* MgZr<sub>3</sub>O (Pm-3m, No. 221): PBEsol+U mean atomic volume 18 Å^3/atom
* Zn<sub>5</sub>Hg<sub>3</sub>S<sub>8</sub> (P3m1, No. 156): Stillinger-Weber (force field) mean atomic volume 22 Å^3/atom
* Na<sub>2</sub>TlAsBr<sub>6</sub> (R3, No. 146): r²SCAN+rVV10 mean atomic volume 31 Å^3/atom
* CaLaTe<sub>2</sub> (P4/mmm, No. 123): r²SCAN+rVV10 electric field gradient V<sub>zz</sub> at Ca 0.14 ×10²¹ V/m², Ca-site field-gradient asymmetry parameter 0.00, absolute value of eQV_zz/h at the calcium nucleus 0.134 MHz, highest nuclear quadrupole resonance frequency of calcium 0.029 MHz, electric field gradient V<sub>zz</sub> at La 1.31 ×10²¹ V/m², La-site field-gradient asymmetry parameter 0.00
* Eu(SO4)F (Pnma): r2SCAN meta-GGA electric field gradient V<sub>zz</sub> at S 1.69 ×10²¹ V/m², S-site field-gradient asymmetry parameter 0.73, absolute value of eQV_zz/h at the sulfur nucleus 2.83 MHz, highest nuclear quadrupole resonance frequency of sulfur 1.54 MHz, electric field gradient V<sub>zz</sub> at F 5.38 ×10²¹ V/m², F-site field-gradient asymmetry parameter 0.56
* ZrInBi<sub>2</sub> (P4/mmm, No. 123): r²SCAN+rVV10 electric field gradient V<sub>zz</sub> at Zr 0.68 ×10²¹ V/m², Zr-site field-gradient asymmetry parameter 0.00, absolute value of eQV_zz/h at the zirconium nucleus 2.89 MHz, highest nuclear quadrupole resonance frequency of zirconium 0.867 MHz, electric field gradient V<sub>zz</sub> at In -22.3 ×10²¹ V/m², In-site field-gradient asymmetry parameter 0.00
* Na4LiCo3O8 (C2/m): HSE06 hybrid DFT calculated electronic band gap 2.3 eV
* tetragonal garnet CaGeO<sub>3</sub>, lithium incorporated on the calcium sublattice, 8c (0, 0, 0): r²SCAN with HSE06 band edges zero-phonon transition energy for electron capture by the q = 0 defect 3.05 eV, reorganisation energy λ for electron capture by a centre of charge 0 1.22 eV, mean energy of the phonons coupled to electron capture by a center of charge 0 54 meV, Huang–Rhys factor S (lower bound, electron capture, q = 0) 22.3, classical barrier for electron capture by multiphonon emission at a center of charge 0 0.69 eV, PL peak position for radiative electron capture by the 0 charge state 1.83 eV
* hexagonal GaN, boron-boron pair (B<sub>Ga</sub>–B<sub>Ga</sub>): r2SCAN meta-GGA (0/+) charge transition level above the VBM 0.40 eV
* Ba<sub>2</sub>YGaTe<sub>5</sub> (Cmc2<sub>1</sub>, No. 36), yttrium-on-gallium antisite, in the growth environment that most promotes this defect: r²SCAN+rVV10 with HSE06 band edges formation energy ΔE<sub>f</sub> with the Fermi level at the center of the bandgap 0.45 eV
* Nb<sub>3</sub>Br<sub>8</sub> (P-3m1, No. 164): r²SCAN+rVV10 energy separation to the next valence band of the same spin 0.64 eV
* SrSn<sub>4</sub>Te<sub>5</sub> (Immm, No. 71): r²SCAN+rVV10 (remark: has imaginary modes; without LO-TO splitting) highest Γ-point phonon frequency 167 cm^-1
* Ca<sub>2</sub>CrN<sub>3</sub> (P-1, No. 2): r²SCAN + spin-orbit coupling (remark: The undoped crystal's own electrons and holes change the coefficient by 10 μV/K or more up to 10¹⁹ per cm³ at 900 K, and the second set's often at heavier doping and lower temperature too. Those values, of which some even have their sign reversed, hang on the gap, and on giving electrons and holes the same relaxation time. r2SCAN usually makes a gap too narrow. HSE06 gives these bands a gap of 2.04 eV) Seebeck coefficient S of the undoped material in its most conductive direction at 600 K -635 uV/K, Seebeck coefficient S of the undoped material in its most conductive direction at 900 K -485 uV/K, undoped Seebeck coefficient along the second-best conducting direction at 600 K -107 uV/K, undoped Seebeck coefficient along the second-best conducting direction at 900 K -107 uV/K, undoped Seebeck coefficient along the third-best conducting direction at 600 K -133 uV/K, undoped Seebeck coefficient along the third-best conducting direction at 900 K -195 uV/K
* Ti4ZnSi2B4 (Cmmm): r²SCAN with the coupling to phonons γ (r2SCAN) 13.41 mJ/(mol K²)
* La<sub>6</sub>Ag<sub>5</sub>Au (Cmmm, No. 65): r2SCAN meta-GGA La 5d partial density of states at the Fermi level per eV per La atom 1.08, La 4f partial density of states at the Fermi level per eV per La atom 0.13, Ag 4d partial density of states at the Fermi level per eV per Ag atom 0.068, Au 5d partial density of states at the Fermi level per eV per Au atom 0.088
* C<sub>2</sub>F<sub>3</sub>N (Cmc2<sub>1</sub>, No. 36), at 3 gigapascals: HSE06+D3 effective mass of electrons 1.88 m₀
* orthorhombic perovskite BaTiO<sub>3</sub>, +5.4% [001]/[010] shear strain: TASK (remark: doubtful) hole effective mass m<sub>h</sub>* harmonically averaged over directions 1.289 m₀
* Nb<sub>2</sub>V<sub>2</sub>C<sub>3</sub> (C2/m, No. 12): r2SCAN meta-GGA phonon cut-off frequency ν<sub>max</sub> 721 cm^-1, average phonon frequency 407 cm^-1, Θ<sub>D</sub> from the first moment of the phonon DOS 781 K, max. phononic bandgap width 202 cm^-1, ZPVE 75.7 meV per atom, constant-volume specific heat (Cv, 298 K) 0.387 J/g·K
* Cu<sub>2</sub>InAlSe<sub>3</sub>S (P1, No. 1), valence-band holes: r²SCAN + spin-orbit coupling (remark: The undoped crystal's own electrons and holes change the coefficient by 10 μV/K or more up to 10¹⁹ per cm³ at 900 K, and the second set's often at heavier doping and lower temperature too. Those values hang on the gap, and on giving electrons and holes the same relaxation time. r2SCAN usually makes a gap too narrow. HSE06 gives these bands a gap of 1.55 eV) Seebeck coefficient α for a doping density of 1e+18/cm³ at 900 K 80 uV/K, Seebeck coefficient α for a doping density of 1e+19/cm³ at 900 K 556 uV/K, Seebeck coefficient α for a doping density of 1e+20/cm³ at 900 K 378 uV/K, Seebeck coefficient α for a doping density of 1e+21/cm³ at 900 K 193 uV/K
* LuTaN<sub>2</sub>O (Pmc2<sub>1</sub>, No. 26), keeping the LaTaN<sub>2</sub>O lattice: DFT (PBEsol) wavenumber of the lowest-lying optical phonon at the Brillouin zone centre (negative if imaginary) 51.72 cm^-1
* CaAlF<sub>6</sub> (Fm-3m, No. 225), neutral calcium-on-aluminum antisite, cell size N<sub>atoms</sub> = 32: MN15-L DOS near E<sub>F</sub> (about ±0.4 eV) 1.104 states/eV per atom
* Cs<sub>2</sub>Cu<sub>2</sub>CrS<sub>4</sub> (P4<sub>2</sub>/mcm, No. 132): r2SCAN meta-GGA energy above hull (E<sub>hull</sub>) 0.0 meV per atom, cohesive energy (E<sub>coh</sub>) 3.67 eV per atom, mass density 4.32 g/cm³
* BiMnIn2S6 (P-1): r2SCAN meta-GGA (remark: may be too low, without LO-TO splitting) phonon cut-off frequency ν<sub>max</sub> 350 cm^-1
* LiBaAs (P-6m2, No. 187): DFT-LDA Voigt–Reuss–Hill shear modulus 26.06 GPa, isotropic Young's modulus in the Voigt–Reuss–Hill (VRH) scheme 64.46 GPa, elastic stiffness coefficient c<sub>11</sub> 83.21 GPa, elastic stiffness coefficient c<sub>12</sub> 24.73 GPa, elastic stiffness coefficient c<sub>13</sub> 16.40 GPa
* Sr<sub>3</sub>Ni<sub>6</sub>Sb<sub>4</sub>As<sub>2</sub> (Immm, No. 71): r2SCAN meta-GGA ΔE<sub>f</sub> -0.6 eV per atom
* V<sub>2</sub>Rh<sub>9</sub>Pd (P4/mmm, No. 123): r2SCAN meta-GGA bulk elastic modulus 267 GPa
* NiPtCuSn (F-43m, No. 216): r2SCAN meta-GGA Ni 3d partial density of states at the Fermi level per eV per Ni atom 0.73, Pt 5d partial density of states at the Fermi level per eV per Pt atom 0.30, Cu 3d partial density of states at the Fermi level per eV per Cu atom 0.12, Sn 5s partial density of states at the Fermi level per eV per Sn atom 0.061, Sn 5p partial density of states at the Fermi level per eV per Sn atom 0.38
* Ba<sub>3</sub>MgSi<sub>2</sub>O<sub>8</sub> (P-3, No. 147): r2SCAN meta-GGA electron Fröhlich parameter α<sub>e</sub> 5.21, E<sub>b</sub> (electron polaron) 234 meV, electron-polaron mass m<sub>pol</sub> 5.5 m₀, average energy of the polar longitudinal-optic modes 41 meV
* In<sub>2</sub>Te<sub>2</sub>S (C2/m, No. 12), mobile electrons: HSE06 + spin-orbit coupling max. power factor/τ (T = 300 K) 8.0 ×10¹⁰ W/(m K² s), max. power factor/τ (T = 600 K) 26 ×10¹⁰ W/(m K² s), max. power factor/τ (T = 900 K) 46 ×10¹⁰ W/(m K² s)
* hexagonal TaSi<sub>2</sub> (0001)/rhombohedral Sb<sub>2</sub>Te<sub>2</sub>Se (0001): r²SCAN+rVV10 smallest cross-interface atomic separation 2.88 Å, interface dipole potential 0.10 eV
* PbMg4SeTe4 (I4/mmm), at 4 GPa: HISS+SOC calculated smallest direct gap 1.016 eV
* Cd2GeS4 (I-42m): DFT (PBEsol) elastic stiffness coefficient c<sub>13</sub> 29.54 GPa, elastic stiffness coefficient c<sub>33</sub> 43.06 GPa, elastic stiffness coefficient c<sub>44</sub> 23.00 GPa, polycrystalline Poisson's ratio ν (Hill average) 0.308, polycrystalline longitudinal elastic wave velocity v<sub>l</sub> 3.564 km/s, polycrystalline transverse sound velocity 1.878 km/s